Task: estimate the r2SCAN result for CsSbO<sub>2</sub> (space group C2/c).
Answer: elastic constant C<sub>11</sub> 37.9 GPa, elastic constant C<sub>12</sub> 15.9 GPa, elastic constant C<sub>13</sub> 27.5 GPa, elastic constant C<sub>22</sub> 20.5 GPa, elastic constant C<sub>23</sub> 19.9 GPa and elastic constant C<sub>33</sub> 79.5 GPa

Q: What does r2SCAN give for Co<sub>7</sub>Ir (space group Fm-3m)?
A: The elastic constant C<sub>11</sub> is 288 GPa, the elastic constant C<sub>12</sub> is 172 GPa and the elastic constant C<sub>44</sub> is 158 GPa.

Q: What does r2SCAN give for SrCuCrS<sub>3</sub> (space group Cmcm)?
A: The elastic constant C<sub>11</sub> is 157 GPa, the elastic constant C<sub>12</sub> is 48.5 GPa, the elastic constant C<sub>13</sub> is 32.7 GPa, the elastic constant C<sub>22</sub> is 112 GPa, the elastic constant C<sub>23</sub> is 36.2 GPa and the elastic constant C<sub>33</sub> is 145 GPa.

Task: estimate the r2SCAN+rVV10 result for C18H24N4O8S2 (space group P-1).
Answer: elastic constant C<sub>45</sub> -4.6 GPa, elastic constant C<sub>46</sub> -2.0 GPa and elastic constant C<sub>56</sub> 3.1 GPa

Q: What does r2SCAN give for tetragonal NiCoLa2C (space group No. 123)?
A: The elastic constant C<sub>11</sub> is 171 GPa, the elastic constant C<sub>12</sub> is 57.2 GPa, the elastic constant C<sub>13</sub> is 21.1 GPa, the elastic constant C<sub>33</sub> is 267 GPa, the elastic constant C<sub>44</sub> is 14.5 GPa and the elastic constant C<sub>66</sub> is 34.4 GPa.

Task: estimate the r2SCAN result for La2Pd3Zn4Al (space group P-4m2).
Answer: elastic constant C<sub>11</sub> 111 GPa, elastic constant C<sub>12</sub> 71.9 GPa, elastic constant C<sub>13</sub> 88.6 GPa, elastic constant C<sub>33</sub> 122 GPa, elastic constant C<sub>44</sub> 29.6 GPa and elastic constant C<sub>66</sub> 12.8 GPa

Task: estimate the r2SCAN result for Y<sub>3</sub>GaO (space group Pm-3m).
Answer: elastic constant C<sub>11</sub> 170 GPa, elastic constant C<sub>12</sub> 51.6 GPa and elastic constant C<sub>44</sub> 49.1 GPa

Task: estimate the r2SCAN result for Mg3Pd2Zn4 (space group C2/m).
Answer: elastic constant C<sub>44</sub> 35.9 GPa, elastic constant C<sub>55</sub> 49.7 GPa, elastic constant C<sub>66</sub> 38.7 GPa, elastic constant C<sub>15</sub> 8.7 GPa, elastic constant C<sub>25</sub> 11.7 GPa and elastic constant C<sub>35</sub> 6.5 GPa